Compound	Symmetry	Case	Method	Computed electronic band gap [eV]
CaBi2S4	R-3m	-	M05	2.9
Li4CuAl4Si3	P-43m	-	DFT-r2SCAN	0.0
TaNb2Se6H3	Cm	Cm order with 67% unlike pairs	DFT (LDA)	1.4
Na2Li2CaBi2	R-3m	(11-20) surface plane, 9.9 Å thick layer	DFT-HSE06	1.0
Mg6MnAs2	P-62m	P-62m-ordered, unlike-pair fraction 50%	DFT-HSE06	0.0
Fr2U3S8	C2/m	-	DFT-HSE06	0.7
MnHfF6	R-3	-	GW (G0W0 from r2SCAN)	8.2
Li3Co3Ti6O16	P21	-	DFT-HSE06	1.1
LaIrAuSn2	P21/m	-	DFT-r2SCAN	0.0
PtSi3P2	P1	-	GW (G0W0 from HSE06)	1.2
Mg2Sb3As	C2	-	HSE12s	1.3
La2Au3Sb	Pmm2	-	DFT-r2SCAN	0.0